Computed values

Crystal  Space group  Case  Method  Result
SbO2At  Cmcm  -  r²SCAN+D3(BJ)  lowest optical phonon at the zone centre (negative if imaginary) -32.22 cm⁻¹
SrRh2B2N  I4/mmm  -  optB88-vdW  lowest optical phonon at the zone centre (negative if imaginary) 124.7 cm⁻¹
YSn2N3  P-3m1  -  HSE06  lowest optical phonon at the zone centre (negative if imaginary) -697.4 cm⁻¹
ordered In0.6Ga0.4As0.2P0.8  Imm2  -  r2SCAN  lowest optical phonon at the zone centre (negative if imaginary) 48.59 cm⁻¹; mean lattice thermal conductivity at 300 K 20.87 W/(m K); mean lattice thermal conductivity at 300 K with a single isotope of each element 21.11 W/(m K)
ScBrI2  C2/m  -  BEEF-vdW  lowest optical phonon at the zone centre (negative if imaginary) -44.61 cm⁻¹
B2NP  Pmn2_1  at 6 GPa  PBEsol  lowest optical phonon at the zone centre (negative if imaginary) 205.6 cm⁻¹
TiRh2NiB  P4/mmm  -  PBEsol  lowest optical phonon at the zone centre (negative if imaginary) 64.45 cm⁻¹
ordered Cd0.25Hg0.25Zn0.5Te  R3m  -  PBEsol  lowest optical phonon at the zone centre (negative if imaginary) 21.31 cm⁻¹